First-principles data

- zinc-blende AlP in F-43m, +1.6% biaxial strain in the (110) plane: WC lowest ω<sub>opt</sub>(Γ) (< 0 if imaginary) 418.7 cm⁻¹
- hexagonal NbV<sub>2</sub>HfN<sub>4</sub> in P-6m2: PET-OMAD-S (machine-learned potential) atomic volume 9.6 A^3/atom